Calculated properties

According to HSEsol, green phase BaGd<sub>2</sub>CuO<sub>5</sub> (remark: in its own antiferromagnetic order) has a total magnetic moment of 0.00 μB/formula unit.
At the r2SCAN meta-GGA level, Ag1 Cl2 In1 O1 [Pmmn, No. 59] shows a net moment per formula unit of 0.00 μB.